First-principles data

AsCl<sub>4</sub>N<sub>3</sub>S<sub>20</sub> (P1, No. 1) by r2SCAN meta-GGA -> ΔE<sub>f</sub> -0.01 eV/atom
AlClLa<sub>2</sub> (R-3m, No. 166) by r2SCAN+rVV10 -> ΔE<sub>f</sub> -1.08 eV/atom
Br<sub>5</sub>Fr<sub>2</sub>I (C2/m, No. 12) by r2SCAN+rVV10 -> ΔE<sub>f</sub> -1.09 eV/atom
LiGaSe<sub>2</sub> (lithium gallium diselenide) (Pmc2<sub>1</sub>, No. 26) by rev-vdW-DF2 -> ΔE<sub>f</sub> -0.89 eV/atom
TiBe<sub>12</sub> (titanium dodecaberyllide) (I4/mmm, No. 139) by r2SCAN+rVV10 -> ΔE<sub>f</sub> -0.16 eV/atom
Os<sub>5</sub>Rh<sub>2</sub>Ta<sub>9</sub> (I4/mmm, No. 139) by DFT (PBE) -> ΔE<sub>f</sub> -0.28 eV/atom
ClH<sub>2</sub>LaO<sub>2</sub> (P2<sub>1</sub>/m, No. 11) by r2SCAN meta-GGA -> ΔE<sub>f</sub> -2.32 eV/atom
Ta2WOs (Fm-3m) by r2SCAN meta-GGA -> ΔE<sub>f</sub> -0.35 eV/atom
ferroelectric orthorhombic zirconium(IV) oxide by DFT (PBEsol) (remark: doubtful: it includes the strain energy of another functional's geometry) -> ΔE<sub>f</sub> -3.55 eV/atom [experiment: ZrO2 (baddeleyite, P21/c): formation enthalpy -1100.6 kJ/mol]
Ga6S7 (P3m1) by DFT (PBEsol) -> ΔE<sub>f</sub> -0.65 eV/atom
H<sub>2</sub>Pd<sub>2</sub>Pt (Cmc2<sub>1</sub>, No. 36) by r2SCAN meta-GGA -> ΔE<sub>f</sub> -0.04 eV/atom
dittmarite-type KNiPO<sub>4</sub>·H<sub>2</sub>O by r2SCAN+rVV10 -> ΔE<sub>f</sub> -1.86 eV/atom
AlGeHLa (P4/nmm, No. 129) by DFT (PBEsol) -> ΔE<sub>f</sub> -0.60 eV/atom
SiTaV (P3m1, No. 156) by DFT-LDA -> ΔE<sub>f</sub> 0.05 eV/atom
Fe<sub>2</sub>K<sub>3</sub>O<sub>7</sub>P (P1, No. 1) by DFT (PBE) -> ΔE<sub>f</sub> -1.86 eV/atom
As<sub>2</sub>BGa (R3m, No. 160) by LAK -> ΔE<sub>f</sub> -0.05 eV/atom
P<sub>2</sub>Rb<sub>3</sub>Sc (Ibam, No. 72) by r2SCAN meta-GGA -> ΔE<sub>f</sub> -0.79 eV/atom
Mo3ZrN4 (P-6m2) by optB88-vdW -> ΔE<sub>f</sub> -0.71 eV/atom
CuSe2Cl6 (P-1) by r2SCAN+rVV10 -> ΔE<sub>f</sub> -0.50 eV/atom
LiAuSn (P63/mmc) by r2SCAN+rVV10 -> ΔE<sub>f</sub> -0.44 eV/atom
AgAu (P3m1, No. 156) by PET-OMat-S (machine-learned potential) -> ΔE<sub>f</sub> -0.03 eV/atom [experiment: Ag0.5Au0.5 (alloy, Fm-3m): formation enthalpy -0.95 kcal/mol (solid solution)]
AlGe<sub>2</sub>O<sub>6</sub>Rb (P-31m, No. 162) by r2SCAN+rVV10 -> ΔE<sub>f</sub> -2.28 eV/atom
BC<sub>2</sub>Li (C2, No. 5) by r2SCAN meta-GGA -> ΔE<sub>f</sub> -0.29 eV/atom
BGaP<sub>2</sub> (P3m1, No. 156) by DFT (PBEsol) -> ΔE<sub>f</sub> -0.15 eV/atom